When I4mm Pb2ZrTiO6(110) [perovskite (100)] on F-43m InP(100) is calculated with r2SCAN+rVV10 with HSE06 band edges, the barrier height for holes going from the film to the substrate is -1.04 eV.

When I4̄2d ZnSnSb₂ (110) on I4̄2d CuAlTe₂ (110), fit 3 is calculated with HSE (remark: this method missed its lab check), the barrier height for holes going from the film to the substrate is 0.63 eV and the barrier height for electrons going from the substrate to the film is -1.12 eV.